InLaS3 (P21/m); DFT-HSE06; theoretical band gap: 2.81 eV
PbS (P-1); DFT-HSE06; theoretical band gap: 1.71 eV [observed: PbS (Fm-3m): band gap = 0.41 eV (bulk)]
Cl2Cs2I4Np (C2/m); DFT-HSE06; theoretical band gap: 2.40 eV
chalcopyrite InLiSe2; DFT-HSE06; theoretical band gap: 2.61 eV [observed: InLiSe2 (orthorhombic, Pna21): band gap = 2.86 eV (direct)]